Lu2FeCF2 (space group Immm, no. 71) by r²SCAN+rVV10 -> net moment 0.00 μB/formula unit
TiBe2 (space group P6/mmm, no. 191) by GGA-PBE -> net moment 0.00 μB/formula unit
Co8Si3Ge (space group Pm, no. 6) by GGA-PBE (remark: another spin order may be lower) -> net moment 3.08 μB/formula unit
Re3B4C (space group P-6m2) by r²SCAN -> net moment 0.00 μB/formula unit
Sn4GeTe4Se (space group R3m, no. 160) by r²SCANh -> net moment 0.00 μB/formula unit
Na2CuGe2O6 (space group P21/c) by GGA-PBE (remark: another spin order may be lower) -> net moment 1.00 μB/formula unit
B20 CrSi by SCAN (remark: in its own antiferromagnetic order) -> net moment 0.00 μB/formula unit
CoNbCl6 (space group R3) by r²SCAN+U -> net moment 0.00 μB/formula unit
YAs2P3 (space group P21/m, no. 11) by r²SCAN -> net moment 0.00 μB/formula unit
Y7B3 (space group P21/m, no. 11) by r²SCAN (remark: the magnetic order is undecided) -> net moment 2.36 μB/formula unit
CrCo5Al4 (space group P4/mmm) by HSE -> net moment 3.83 μB/formula unit
Ba2MnB6O12 (space group R-3, no. 148) by r²SCAN+U (remark: the magnetic order is undecided) -> net moment 5.00 μB/formula unit
Sc2FeGa8 (space group P4/mmm, no. 123) by r²SCAN -> net moment 0.00 μB/formula unit
CaLa2Au4Sn3 (space group P3m1, no. 156) by r²SCAN -> net moment 0.00 μB/formula unit
Sn3SiO8 (space group Immm, no. 71) by r²SCAN -> net moment 0.00 μB/formula unit
Ag2HgSiSe4 (space group P1, no. 1) by r²SCAN -> net moment 0.00 μB/formula unit
Ir36Zn36B (space group P3m1, no. 156) by r²SCAN -> net moment 0.00 μB/formula unit
W2CrCo3Ga2 (space group Pn-3m) by GGA-PBE (remark: another spin order may be lower) -> net moment 1.99 μB/formula unit
Ag3CrO3 (space group P42/mnm) by r²SCAN (remark: another spin order may be lower) -> net moment 2.8 μB/formula unit
ScTl3 (space group Pm-3m, no. 221) by r²SCAN -> net moment 0.00 μB/formula unit
RbWOBr4 (space group C2) by r²SCAN+rVV10 -> net moment 0.00 μB/formula unit
AgIn7Ge7O24(SO4) (space group P1, no. 1) by r²SCAN -> net moment 0.00 μB/formula unit
Hg3(BF4)2S2 (space group R-3m, no. 166) by HSE06+D3 -> net moment 0.00 μB/formula unit
ZrTi3Mn6Cu2 (space group P3m1, no. 156) by r²SCAN -> net moment 14.34 μB/formula unit
Eu2SiS4 (space group P21/m) by r²SCAN (remark: the magnetic order is undecided) -> net moment 14.0 μB/formula unit
CoBe2Al4 (space group Cmcm, no. 63) by r²SCAN -> net moment 0.00 μB/formula unit
CaCoV2O5 (space group C2221, no. 20) by r²SCAN+U -> net moment 0.00 μB/formula unit
Pa2NpO6 (space group P-3m1) by r²SCAN -> net moment 1.00 μB/formula unit
ScInN2 (space group Pmc21, no. 26) by r²SCAN -> net moment 0.00 μB/formula unit
(ClF6)(BF4) (space group P4/n, no. 85) by r²SCAN -> net moment 0.00 μB/formula unit
In2TiO5 (space group Pnma, no. 62) by HSE -> net moment 0.00 μB/formula unit
HfTi2VO8 (space group Cm, no. 8) by LDA (remark: another spin order may be lower) -> net moment 1.00 μB/formula unit